crystal & symmetry & case & method & result & experimental value \\
\hline
Ag1 Cl6 Cr1 Cs2 & Fm$\bar{3}$m, No. 225 & - & r2SCAN+rVV10 & ρ$_{calc}$ 4.07 g/cm3; signed distance to the hull of all other phases (positive above) -14 meV per atom; atomization energy per atom 3.43 eV atom⁻¹ & - \\
Be1 O4 V2 & P2$_{1}$/c, No. 14 & - & r2SCAN+U & ρ$_{calc}$ 4.40 g/cm3; signed distance to the hull of all other phases (positive above) 5 meV per atom & - \\
aluminum tantalate & P2/c, No. 13 & - & DFT-r2SCAN & ρ$_{calc}$ 7.50 g/cm3; signed distance to the hull of all other phases (positive above) 8 meV per atom; atomization energy per atom 7.02 eV atom⁻¹ & AlTaO4 (alumotantite, Pbcn): density = 7.47 g/cm³ \\
Au1 Ca1 K2 Li1 & P4/nmm, No. 129 & - & DFT-r2SCAN & ρ$_{calc}$ 2.59 g/cm3; signed distance to the hull of all other phases (positive above) 27 meV per atom; atomization energy per atom 2.11 eV atom⁻¹; electronic density of states at the Fermi level N(E$_{F}$) 0.57 per eV per atom & - \\
Po2 Ru1 & P$\bar{3}$1m, No. 162 & - & r2SCAN+rVV10 & ρ$_{calc}$ 11.09 g/cm3; signed distance to the hull of all other phases (positive above) 84 meV per atom; atomization energy per atom 3.84 eV atom⁻¹ & - \\
aluminum orthoborate & Pbca, No. 61 & - & DFT-r2SCAN & ρ$_{calc}$ 3.69 g/cm3; signed distance to the hull of all other phases (positive above) 44 meV per atom; atomization energy per atom 6.57 eV atom⁻¹ & - \\
cuprite cuprous oxide & - & - & DFT-r2SCAN & ρ$_{calc}$ 6.21 g/cm3; signed distance to the hull of all other phases (positive above) 27 meV per atom; atomization energy per atom 4.03 eV atom⁻¹ & density = 6.15 g/cm³ (cuprite, 298 K, calculated from X-ray cell), cohesive energy = 1094.4 kJ/mol (standard enthalpy of atomisation at 298 K) \\
Cu3 Lu1 S3 & R$\bar{3}$, No. 148 & - & DFT-r2SCAN & ρ$_{calc}$ 6.46 g/cm3; atomization energy per atom 4.53 eV atom⁻¹ & Cu3 Lu1 S3 (trigonal, P-3): density = 6.44 g/cm³ (direct density measurement) \\
DyGaSb2 & Cmcm & - & DFT-r2SCAN & ρ$_{calc}$ 7.54 g/cm3; signed distance to the hull of all other phases (positive above) 116 meV per atom; electronic density of states at the Fermi level N(E$_{F}$) 0.21 per eV per atom & - \\
Ga2 Ge1 Li4 Ni2 & P3m1, No. 156 & - & DFT-r2SCAN & ρ$_{calc}$ 5.24 g/cm3; atomization energy per atom 3.13 eV atom⁻¹; electronic density of states at the Fermi level N(E$_{F}$) 0.284 per eV per atom & - \\
Al3 Ca1 Ni2 & P6/mmm, No. 191 & - & DFT-r2SCAN & ρ$_{calc}$ 4.10 g/cm3; signed distance to the hull of all other phases (positive above) 80 meV per atom; atomization energy per atom 4.17 eV atom⁻¹; electronic density of states at the Fermi level N(E$_{F}$) 0.63 per eV per atom & - \\
As1 Cr2 Ge1 O8 & Imm2, No. 44 & - & DFT-r2SCAN & ρ$_{calc}$ 5.57 g/cm3; atomization energy per atom 4.93 eV atom⁻¹ & - \\
Be2 Li1 Pt1 & Fm$\bar{3}$m, No. 225 & - & DFT-r2SCAN & ρ$_{calc}$ 8.62 g/cm3; signed distance to the hull of all other phases (positive above) 19 meV per atom; atomization energy per atom 4.24 eV atom⁻¹; electronic density of states at the Fermi level N(E$_{F}$) 0.29 per eV per atom & - \\
Fe2 Hf2 Sb1 Te1 & P$\bar{4}$m2, No. 115 & - & DFT-PBE & ρ$_{calc}$ 10.56 g/cm3; signed distance to the hull of all other phases (positive above) 81 meV per atom; atomization energy per atom 5.02 eV atom⁻¹; electronic density of states at the Fermi level N(E$_{F}$) 1.08 per eV per atom & - \\
β-nickel pyrophosphate & - & - & r2SCAN+rVV10 & ρ$_{calc}$ 4.25 g/cm3; atomization energy per atom 5.37 eV atom⁻¹ & density = 4.1698 g/cm³ (β, single crystal, 853 K, X-ray density, high-temperature Weissenberg X-ray) \\
iodyl fluoride & P2$_{1}$2$_{1}$2$_{1}$, No. 19 & - & r2SCAN+rVV10 & ρ$_{calc}$ 5.21 g/cm3; signed distance to the hull of all other phases (positive above) -24 meV per atom; atomization energy per atom 2.76 eV atom⁻¹ & - \\
Mn4 S1 Te3 & Cmcm, No. 63 & - & r2SCAN+rVV10 & ρ$_{calc}$ 5.92 g/cm3; atomization energy per atom 3.70 eV atom⁻¹ & - \\
Ag1 Au1 Ba2 & Amm2, No. 38 & - & DFT-r2SCAN & ρ$_{calc}$ 6.89 g/cm3; atomization energy per atom 3.12 eV atom⁻¹; electronic density of states at the Fermi level N(E$_{F}$) 0.726 per eV per atom & - \\
B1 Li1 Pt3 & P$\bar{6}$2m, No. 189 & - & DFT-r2SCAN & ρ$_{calc}$ 14.54 g/cm3; atomization energy per atom 5.52 eV atom⁻¹; electronic density of states at the Fermi level N(E$_{F}$) 0.32 per eV per atom & - \\
Ac1 Br1 S1 & P6$_{3}$mc, No. 186 & - & DFT-r2SCAN & ρ$_{calc}$ 5.47 g/cm3; signed distance to the hull of all other phases (positive above) 31 meV per atom; atomization energy per atom 5.07 eV atom⁻¹ & - \\
Al1 C2 Lu1 Nb2 & P6$_{3}$/mmc, No. 194 & - & DFT-r2SCAN & ρ$_{calc}$ 7.84 g/cm3; signed distance to the hull of all other phases (positive above) 47 meV per atom; atomization energy per atom 6.62 eV atom⁻¹; electronic density of states at the Fermi level N(E$_{F}$) 0.27 per eV per atom & - \\
WBe2 & P6/mmm & - & DFT-PBE & ρ$_{calc}$ 10.89 g/cm3; signed distance to the hull of all other phases (positive above) 182 meV per atom; atomization energy per atom 5.40 eV atom⁻¹; electronic density of states at the Fermi level N(E$_{F}$) 0.22 per eV per atom & WBe2 (P63/mmc): density = 10.744 g/cm³ (X-ray density) \\
F6 Li3 Lu1 & Pmn2$_{1}$, No. 31 & - & DFT-r2SCAN & ρ$_{calc}$ 5.10 g/cm3; atomization energy per atom 5.06 eV atom⁻¹ & - \\
Li2CoGe & F-43m & no spin & DFT-r2SCAN & ρ$_{calc}$ 5.11 g/cm3; atomization energy per atom 3.07 eV atom⁻¹; electronic density of states at the Fermi level N(E$_{F}$) 0.604 per eV per atom & - \\